Calculated properties

At the SevenNet-l3i5 (machine-learned potential) level, Zr4Te3Se5 (space group Pm) shows a unit cell volume of 340.3 Å³ and a number of formula units Z of 1.
According to DFT-HSE06, WO3 (tungsten trioxide) (space group P21/c) has a volume of the unit cell of 220.0 Å³, a number of atoms in the cell of 16 and a volume per atom of 13.75 Å³.
According to DFT-r2SCAN, CuHfNS (space group R-3m) has a volume of the unit cell (hexagonal axes) of 336.2 Å³ and a number of formula units Z of 6.
According to DFT-r2SCAN, Cs2Au4Sn (space group F-43m) has a conventional cell volume (Z = 4) of 972.7 Å³ and a volume per atom of 34.74 Å³.
According to DFT-r2SCAN, GeSi4C5 (space group I-4m2) has a unit cell volume of 212.7 Å³ and a number of atoms in the cell of 20.
According to DFT-r2SCAN, IrAg2CuAl4 (space group P3m1) has a cell volume (8 atoms) of 125.6 Å³.
At the PBE+D3 level, Ga3PAsSb (space group Imm2) shows a unit cell volume (Z = 2) of 295.8 Å³ and a volume per atom of 24.65 Å³.
At the DFT-PBEsol level, TaPd5 (space group Cmmm) shows a unit cell volume (Z = 2) of 178.3 Å³.
At the DFT-r2SCAN level, ThNiSn (space group Pnma) shows a volume of the conventional unit cell of 262.8 Å³ and a number of formula units Z of 4.
According to DFT-PBEsol, SnSi4C5 (space group P3m1) has a volume of the conventional unit cell (10 atoms) of 113.8 Å³.
At the PBE+D3(BJ) level, Ca2BeF6 (space group Immm) shows a unit cell volume (Z = 2) of 215.8 Å³.
According to DFT-r2SCAN, Ga2SeS2 (space group Cc) has a volume of the unit cell of 461.0 Å³ and a number of formula units Z of 4.
According to LC-ωPBE, NaTe (space group C2/m) has a cell volume V (8 atoms) of 238.2 Å³.
According to r2SCAN+rVV10, Ba6In2NF (space group Fm-3m) has a volume of the unit cell of 1362 Å³ and a number of formula units Z of 4.
At the DFT-r2SCAN level, YZnGa2 (space group Cmcm) shows a volume of the conventional unit cell (16 atoms) of 300.0 Å³ and a volume per atom of 18.75 Å³.
According to DFT-r2SCAN, HgGa4P4Te (space group R3m) has a unit cell volume (hexagonal axes) of 678.5 Å³, a number of atoms in the cell of 30 and a volume per atom of 22.62 Å³.
At the DFT-r2SCAN level, AgMgF4 (space group Cc) shows a unit cell volume (24 atoms) of 302.2 Å³ and a volume per atom of 12.59 Å³.
According to DFT-r2SCAN, LiGaO2 (space group Fd-3m) has a volume of the unit cell of 561.3 Å³, a number of atoms in the cell of 64 and a volume per atom of 8.770 Å³.
At the r2SCAN+D3(BJ)-ATM level, Zr5TiGa2C2 (space group Amm2) shows a conventional cell volume of 341.8 Å³ and a number of formula units Z of 2.
At the PET-OMat-S (machine-learned potential) level, Fe4MnRuPt4Ni2 (space group P4mm) shows a unit cell volume of 161.1 Å³ and a number of atoms in the cell of 12.
At the r2SCAN+rVV10 level, Ba3Mg2Sb4 (space group C2/m) shows a unit cell volume of 632.0 Å³ and a number of atoms in the cell of 18.
According to DFT-PBEsol, SbAl3As4 (space group P-43m) has a volume of the conventional unit cell (Z = 1) of 200.8 Å³.
At the DFT-r2SCAN level, Sc3C2 (space group Fddd) shows a conventional cell volume of 1274 Å³ and a number of formula units Z of 16.
At the DFT-r2SCAN level, Ba2SrTeO6 (space group C2/m) shows a volume of the conventional unit cell (20 atoms) of 318.2 Å³ and a volume per atom of 15.91 Å³.
At the DFT-r2SCAN level, L12 Cu3Al (space group Pm-3m) shows a unit cell volume of 48.44 Å³ and a number of atoms in the cell of 4.
At the HSEsol level, Cu3In (space group Pm-3m) shows a unit cell volume of 54.84 Å³ and a number of formula units Z of 1.
According to r2SCAN+D3(BJ), VWS3Se (space group P3m1) has a unit-cell volume (Z = 2) of 219.6 Å³.
At the r2SCAN+rVV10 level, In2SnS (space group I-42d) shows a volume of the conventional unit cell of 488.5 Å³, a number of formula units Z of 4 and a volume per atom of 30.53 Å³.
At the r2SCAN+rVV10 level, Ge5Sn3 (space group R3m) shows a unit cell volume (hexagonal axes, 24 atoms) of 648.4 Å³.
According to DFT-PBEsol, ZnTe (zinc telluride) (space group P6422) has a conventional cell volume of 150.9 Å³, a number of formula units Z of 3 and a volume per atom of 25.15 Å³.
According to DFT-PBEsol, In2AlP3 (space group P3m1) has a unit cell volume (6 atoms) of 141.9 Å³.
According to r2SCAN+D3(BJ)-ATM+SOC, IrIn2 (space group Fm-3m) has a volume of the unit cell (Z = 4) of 254.2 Å³.